| Crystal | Symmetry | System | Method | Remark | Result |
|---|---|---|---|---|---|
| Pu₂C₃N₆ | C2/m, no. 12 | - | r²SCAN | - | rms vibrational amplitude of plutonium along a single axis at T = 0 K 0.030 angstrom; rms vibrational amplitude of carbon along a single axis at T = 0 K 0.058 angstrom; rms vibrational amplitude of nitrogen along a single axis at T = 0 K 0.064 angstrom |
| CdTlRbSe₂ | C2/m, no. 12 | - | r²SCAN | - | a-axis lattice constant 17.73 angstrom; lattice constant b 4.445 angstrom; length of lattice vector c 9.993 angstrom |
| CdZn₂PbSe₂Te₂ | Cm, no. 8 | - | r²SCAN | - | ⟨ε∞⟩ 8.787; mean long-wavelength refractive index 2.964 |
| VS (vanadium monosulfide) | P6₃mc, no. 186 | udud magnetic order | GGA-PBEsol | - | average nearest-neighbor distance ⟨dNN⟩ 2.294 angstrom |
| Co2Te2BrCl | Pmm2 | - | r²SCAN+rVV10 | - | D(EF) 0.16 per eV per atom |
| VMg₂Cl₆ | C2/m, no. 12 | - | HSE | - | calculated energy gap 4.62 eV |
| Al₃Ca₂Si(202̄1) slab | P6/mmm, no. 191 | - | r²SCAN | - | WF 3.93 eV |
| Al₂AuCo₂IrMn₂ | Imma, no. 74 | - | SCAN+rVV10 | - | magnetization M 1.26 μB per atom |
| LaGaB₂O₆(101̄4) slab | R3̄, no. 148 | - | r²SCAN | - | surface ionization potential (IP) 6.51 eV |
| RuSbAs | Pmn2₁, no. 31 | - | HSE | - | lowest Γ-point phonon frequency excluding acoustic modes (imaginary reported as negative) 100.8 cm⁻¹ |
| La3Y3InGa2Ge3 | C2 | -1.5% biaxial strain in the (001) plane | r²SCAN | - | lowest Γ-point phonon frequency excluding acoustic modes (imaginary reported as negative) 68.26 cm⁻¹ |
| In₅ZnCa₂ | I4/mmm, no. 139 | - | r²SCAN | - | mean Bader basin volume V_Bader of Ca 14.2 Å³; mean Bader basin volume V_Bader of Zn 23.8 Å³; mean Bader basin volume V_Bader of In 28.8 Å³ |
| Mn₂Ra₂OSe₂F₂ | I4/mmm, no. 139 | - | r²SCAN shifted to the HSE06 gap | - | static refractive index n(0) 2.16; electronic part of the relative permittivity (εel) 4.65; refractive index at a wavelength of 589 nm 2.25; long-wavelength birefringence 0.075; birefringence at 589 nm 0.102; Abbe coefficient 15 |
| NbAg₂SbO₆ | R3, no. 146 | - | r²SCAN | - | formation energy per atom -1.57 eV per atom |
| ZrCrLi₂S₄ | P2/m, no. 10 | - | r²SCAN | - | formation energy per atom -1.50 eV per atom |
| Pbcn W2C(010) on P63mc ZnO(10-10) | - | - | r²SCAN+rVV10 | this method failed a lab check: work of separation | work of separation W_sep 2.76 J/m2 |
| BaIBr (barium bromoiodide) | Pnma, no. 62 | - | HSE06+BSE | - | n at 589 nm including e–h interaction 2.189 |
| PdY | Cmcm, no. 63 | +2.4% uniaxial strain parallel to [010] | r²SCAN | - | average volume per atom 22.4 A^3/atom |
| Ta5Nb4Pd2 | C2/m | - | r²SCAN | - | average volume per atom 17.5 A^3/atom |
| PuScK₂S₄ | P2/m, no. 10 | - | r²SCAN+rVV10 | - | hole effective mass at 2 degrees from the crystallographic a direction 11 mₑ; hole effective mass along the b axis 29 mₑ |
| Ru₃ZrO₈ | Immm, no. 71 | - | HSE | - | density of electronic states g(E) within roughly 0.4 eV on either side of the Fermi level 0.293 states/eV per atom |
| TaZrLaN₃ | P2₁/m, no. 11 | - | r²SCAN | - | reflectivity (450 nm) 35 %; reflectivity (550 nm) 34 %; reflectivity (633 nm) 34 %; reflectivity (650 nm) 34 % |
| VLiF₆ | C2/m, no. 12 | -2.4% uniaxial strain parallel to [001] | PET-OMAD-S (machine-learned potential) | - | average volume per atom 13.0 A^3/atom |
| Al₃Zn₄PdLa₂ | P4̄m2, no. 115 | - | r²SCAN | - | D(EF) 0.42 per eV per atom |